formula & space group & theory & remark & result \\
\hline
Ca3Bi2O7 & Cmc21 & r²SCAN & has imaginary modes & softest phonon mode frequency (negative if unstable) -594 cm⁻¹ \\
monoclinic Li2ZrO3 & C2/c & r²SCAN & has imaginary modes & softest phonon mode frequency (negative if unstable) -52 cm⁻¹; ω$_{max}$ 809 cm⁻¹; highest zone-center longitudinal optical phonon frequency 809 cm⁻¹ \\